DFT results

r²SCAN run on ZnMoN2 (P6_3/mmc) finished: volume of the conventional unit cell = 78.16 Å³, number of formula units Z = 2
r²SCAN run on Zn2AsBr (R3m) finished: volume of the conventional unit cell (hexagonal axes) = 307.5 Å³, number of atoms in the cell = 12, volume per atom = 25.62 Å³
HSE06 run on Hf2W3 (R-3m) finished: volume of the conventional unit cell (hexagonal axes, 15 atoms) = 266.0 Å³, volume per atom = 17.73 Å³
r²SCAN run on YAu2Ge2 (I4/mmm) finished: volume of the conventional unit cell = 198.0 Å³, number of atoms in the cell = 10
r²SCAN run on W2Ni3Si (R-3m) finished: volume of the conventional unit cell (hexagonal axes, Z = 3) = 216.2 Å³
MACE-MPA-0 (machine-learned potential) run on CeC3O6H3 (R3m) finished: volume of the conventional unit cell (hexagonal axes, Z = 3) = 413.6 Å³
PET-OMat-S+D3(BJ) (machine-learned potential) run on GeSSe (P3m1) finished: volume of the conventional unit cell = 63.88 Å³, number of formula units Z = 1, volume per atom = 21.29 Å³
PET-OMAD-S (machine-learned potential) run on m-HfO2 finished: volume of the conventional unit cell = 135.9 Å³, number of atoms in the cell = 12, volume per atom = 11.33 Å³
LDA run on MgHfZrAg (P4mm) finished: volume of the conventional unit cell = 78.40 Å³, number of atoms in the cell = 4
PBE+D3(BJ) run on MoReP2Br2 (P-6m2) finished: volume of the conventional unit cell = 107.4 Å³, number of formula units Z = 1, volume per atom = 17.90 Å³
r²SCAN run on Sr10As2Se7 (C2/m) finished: volume of the conventional unit cell = 2426 Å³, number of formula units Z = 4
r²SCAN run on ordered Sr1.75Ca0.25As (R3m) finished: volume of the conventional unit cell (hexagonal axes, 36 atoms) = 1589 Å³, volume per atom = 44.14 Å³
r²SCAN run on Sc6MgRu5 (Immm) finished: volume of the conventional unit cell (Z = 2) = 408.7 Å³
r²SCAN run on B5P2As2Sb (R3m) finished: volume of the conventional unit cell (hexagonal axes) = 411.6 Å³, number of atoms in the cell = 30
r2SCAN+rVV10 run on La11Ni4Ag9 (Cmmm) finished: volume of the conventional unit cell (48 atoms) = 1172 Å³, volume per atom = 24.42 Å³
PBE run on CuO (P6_222) finished: volume of the conventional unit cell = 60.96 Å³, number of atoms in the cell = 6, volume per atom = 10.16 Å³
r2SCAN+rVV10 run on Ba2MgIn2Sb4 (C2/m) finished: volume of the conventional unit cell (Z = 2) = 569.0 Å³
r²SCAN run on Na3HO (Pm-3m) finished: volume of the conventional unit cell = 86.60 Å³, number of atoms in the cell = 5, volume per atom = 17.32 Å³
PBE run on MnAl (Pm-3m) finished: volume of the conventional unit cell = 25.51 Å³, number of formula units Z = 1, volume per atom = 12.75 Å³
r²SCAN run on Li3EuCu5 (R-3m) finished: volume of the conventional unit cell (hexagonal axes) = 843.5 Å³, number of atoms in the cell = 54, volume per atom = 15.62 Å³
r²SCAN run on La3Co2Os6B6 (Fmmm) finished: volume of the conventional unit cell = 926.8 Å³, number of formula units Z = 4
r2SCAN+rVV10 run on Cu3Cd(OH)6Cl2 (R-3m) finished: volume of the conventional unit cell (hexagonal axes, Z = 3) = 594.0 Å³, volume per atom = 11.00 Å³
r2SCAN+SOC run on La2Zn6SiGe (Amm2) finished: volume of the conventional unit cell = 380.1 Å³, number of formula units Z = 2
PBEsol run on AgVF6 (C2/m) finished: volume of the conventional unit cell = 254.4 Å³, number of formula units Z = 2